## Li2 O6 Sn1 Te1 in R3
DFT-r2SCAN results
cell volume (hexagonal axes): 309.3 Å³
number of formula units Z: 3
volume per atom: 10.31 Å³

## As1 B1 Hg6 O7 in R3
DFT-r2SCAN results
unit cell volume (hexagonal axes): 802.8 Å³
number of formula units Z: 3